{"compound": "amorphous C46H32Si12B10 at 2.359 g/cm³", "method": "r²SCAN+rVV10", "remark": "a learned potential made the glass", "specific heat capacity in the harmonic approximation at 100 K [kJ/(kg K)]": 0.169, "specific heat capacity in the harmonic approximation at 150 K [kJ/(kg K)]": 0.343, "specific heat capacity in the harmonic approximation at 200 K [kJ/(kg K)]": 0.529, "specific heat capacity in the harmonic approximation at 250 K [kJ/(kg K)]": 0.714, "specific heat capacity in the harmonic approximation at 300 K [kJ/(kg K)]": 0.891, "specific heat capacity in the harmonic approximation at 400 K [kJ/(kg K)]": 1.19}
{"compound": "amorphous Hf36Sc26Zr23Al15 oxide", "method": "r²SCAN+rVV10", "remark": "a learned potential made the glass", "specific heat capacity in the harmonic approximation at 100 K [kJ/(kg K)]": 0.150, "specific heat capacity in the harmonic approximation at 150 K [kJ/(kg K)]": 0.238, "specific heat capacity in the harmonic approximation at 200 K [kJ/(kg K)]": 0.308, "specific heat capacity in the harmonic approximation at 250 K [kJ/(kg K)]": 0.360, "specific heat capacity in the harmonic approximation at 300 K [kJ/(kg K)]": 0.398, "specific heat capacity in the harmonic approximation at 400 K [kJ/(kg K)]": 0.448}
{"compound": "non-crystalline 39.6In₂O₃·50.7SnO₂·9.7Ga₂O₃", "method": "r²SCAN+rVV10", "remark": "a learned potential made the glass", "specific heat capacity in the harmonic approximation at 100 K [kJ/(kg K)]": 0.165, "specific heat capacity in the harmonic approximation at 150 K [kJ/(kg K)]": 0.241, "specific heat capacity in the harmonic approximation at 200 K [kJ/(kg K)]": 0.300, "specific heat capacity in the harmonic approximation at 250 K [kJ/(kg K)]": 0.344, "specific heat capacity in the harmonic approximation at 300 K [kJ/(kg K)]": 0.375, "specific heat capacity in the harmonic approximation at 400 K [kJ/(kg K)]": 0.415}
{"compound": "non-crystalline 76HfO₂·24TiO₂", "method": "r²SCAN+rVV10", "remark": "a learned potential made the glass", "specific heat capacity in the harmonic approximation at 500 K [kJ/(kg K)]": 0.371, "specific heat capacity in the harmonic approximation at 600 K [kJ/(kg K)]": 0.384}
{"compound": "amorphous Hf66Al23Mg11 oxide", "method": "r²SCAN+rVV10", "remark": "a learned potential made the glass", "specific heat capacity in the harmonic approximation at 500 K [kJ/(kg K)]": 0.393, "specific heat capacity in the harmonic approximation at 600 K [kJ/(kg K)]": 0.407}
{"compound": "non-crystalline 61.3Ga₂O₃·38.7ZnO", "method": "r²SCAN+rVV10", "remark": "a learned potential made the glass", "specific heat capacity in the harmonic approximation at 100 K [kJ/(kg K)]": 0.213, "specific heat capacity in the harmonic approximation at 150 K [kJ/(kg K)]": 0.312, "specific heat capacity in the harmonic approximation at 200 K [kJ/(kg K)]": 0.389, "specific heat capacity in the harmonic approximation at 250 K [kJ/(kg K)]": 0.448, "specific heat capacity in the harmonic approximation at 300 K [kJ/(kg K)]": 0.492, "specific heat capacity in the harmonic approximation at 400 K [kJ/(kg K)]": 0.549}
{"compound": "non-crystalline Mo₇₆Fe₁₅N₉", "method": "DFT-r2SCAN", "remark": "a learned potential made the glass; some cells are partly ordered", "specific heat capacity in the harmonic approximation at 500 K [kJ/(kg K)]": 0.291, "specific heat capacity in the harmonic approximation at 600 K [kJ/(kg K)]": 0.293}
{"compound": "a-W₆₁Si₃₉", "method": "DFT-r2SCAN", "remark": "a learned potential made the glass", "specific heat capacity in the harmonic approximation at 500 K [kJ/(kg K)]": 0.195, "specific heat capacity in the harmonic approximation at 600 K [kJ/(kg K)]": 0.197}
{"compound": "amorphous Hf72W28 oxide", "method": "r²SCAN+rVV10", "remark": "a learned potential made the glass", "specific heat capacity in the harmonic approximation at 100 K [kJ/(kg K)]": 0.124, "specific heat capacity in the harmonic approximation at 150 K [kJ/(kg K)]": 0.180, "specific heat capacity in the harmonic approximation at 200 K [kJ/(kg K)]": 0.223, "specific heat capacity in the harmonic approximation at 250 K [kJ/(kg K)]": 0.256, "specific heat capacity in the harmonic approximation at 300 K [kJ/(kg K)]": 0.281, "specific heat capacity in the harmonic approximation at 400 K [kJ/(kg K)]": 0.314}
{"compound": "amorphous Ti82Ba18 oxide", "method": "r²SCAN+rVV10", "remark": "a learned potential made the glass", "specific heat capacity in the harmonic approximation at 500 K [kJ/(kg K)]": 0.669, "specific heat capacity in the harmonic approximation at 600 K [kJ/(kg K)]": 0.693}
{"compound": "non-crystalline 81.7HfO₂·14.8Nb₂O₅·3.6Bi₂O₃", "method": "r²SCAN+rVV10", "remark": "a learned potential made the glass", "specific heat capacity in the harmonic approximation at 500 K [kJ/(kg K)]": 0.357, "specific heat capacity in the harmonic approximation at 600 K [kJ/(kg K)]": 0.369}
{"compound": "a-Mo₃₈W₁₈Ni₁₃Si₃₁", "method": "DFT-r2SCAN", "remark": "a learned potential made the glass", "specific heat capacity in the harmonic approximation at 500 K [kJ/(kg K)]": 0.279, "specific heat capacity in the harmonic approximation at 600 K [kJ/(kg K)]": 0.282}